{"formula": "Al3In2RhY3", "sg": "P-62m, No. 189", "xc": "MGGAC", "remark": "doubtful", "density of states N(E) averaged over approximately EF ± 0.2 eV [states/eV per atom]": 0.349}
{"formula": "Br6Cs2Np (111) surface", "sg": "Fm-3m, No. 225", "case": "19.0 Å thick layer", "xc": "HISS", "remark": "doubtful", "calculated bandgap [eV]": 4.04}
{"formula": "Sc2MgRh4Ga", "sg": "P4/mmm", "xc": "DFT (r2SCAN)", "density of states at the Fermi energy [per eV per atom]": 0.30}
{"formula": "MoSTe", "sg": "R3m, No. 160", "xc": "r2SCAN + spin-orbit coupling", "spin-orbit-induced spin splitting in the valence band [meV]": 0.00, "conduction-band spin splitting [meV]": 23}